Simulation summary

Sr2Mg3Au2 in C2/m / DFT (r2SCAN) / interband ε2 (3 eV) 4.6 / interband ε2 (5 eV) 3.3
cubic Zr6AgAu in Pm-3 / DFT (r2SCAN) / interband ε2 (3 eV) 9.9 / interband ε2 (5 eV) 7.3
MnSn2 in I4/mcm / DFT (r2SCAN) / interband ε2 (3 eV) 19 / interband ε2 (5 eV) 6.8
tetragonal MgPd2Au6 in P42/mnm / DFT (r2SCAN) / interband ε2 (0.5 eV) 141 / interband ε2 (0.75 eV) 54 / interband ε2 (1 eV) 22 / interband ε2 (1.25 eV) 11 / interband ε2 (1.5 eV) 9.5 / interband ε2 (2 eV) 12